1. Ti2Ru3IrAl2 (space group P4/mmm): HSE06 volume of the conventional unit cell (Z = 1) 109.8 Å³
2. CsLi2ScBr6 (space group R-3, rhombohedral): optB88-vdW unit cell volume (hexagonal axes) 970.9 Å³, number of atoms in the cell 30, volume per atom 32.36 Å³
3. MgZn2Cd3S2Se4 (space group Cm, monoclinic): r2SCAN cell volume V 602.0 Å³, number of atoms in the cell 24
4. W2HfMoSe8 (space group P1, triclinic): GFN1-xTB (tight binding) (remark: doubtful: it relaxed to a cell whose proportions differ from the given one's by over 8%) unit-cell volume 241.9 Å³, number of atoms in the cell 12, volume per atom 20.16 Å³
5. Pb5C3Ge2 (space group Imm2, orthorhombic): LDA unit cell volume 426.1 Å³, number of formula units Z 2, volume per atom 21.30 Å³
6. Ni2MnF6 (space group P4_2/mnm, tetragonal): r2SCAN+U unit cell volume 212.8 Å³, number of atoms in the cell 18
7. Y4As2O3 (space group P-6m2): r2SCAN unit-cell volume (9 atoms) 171.6 Å³, volume per atom 19.07 Å³
8. molybdenum phosphide (space group P6_3/mmc, hexagonal): r2SCAN-L unit cell volume (Z = 4) 116.9 Å³
9. NbCu2P2 (space group P-3m1, trigonal): r2SCAN volume of the unit cell 72.80 Å³, number of formula units Z 1, volume per atom 14.56 Å³
10. Zr2PbP (space group P6_3/mmc, hexagonal): r2SCAN conventional cell volume (Z = 2) 174.8 Å³
11. ZrTi2CdIn2 (space group I4/mmm, tetragonal): PET-OMat-S (machine-learned potential) unit cell volume (24 atoms) 482.6 Å³, volume per atom 20.11 Å³
12. Na2MgHgF6 (space group R3, rhombohedral): SevenNet-0 (machine-learned potential) conventional cell volume (hexagonal axes, 60 atoms) 850.9 Å³, volume per atom 14.18 Å³
13. Ti2SnHfS8 (space group P3m1): r2SCAN+rVV10 unit cell volume 252.2 Å³, number of atoms in the cell 12
14. SrOCl (space group C2/m): r2SCAN+D3(BJ) (remark: doubtful: it relaxed to a cell whose proportions differ from the given one's by over 8%) conventional cell volume 243.1 Å³, number of atoms in the cell 12
15. CdInAsS (space group P3m1, trigonal): r2SCAN+rVV10 unit cell volume 106.7 Å³, number of atoms in the cell 4, volume per atom 26.67 Å³
16. LaScIr (space group P4/nmm, tetragonal): HSE06 volume of the unit cell 143.7 Å³, number of formula units Z 2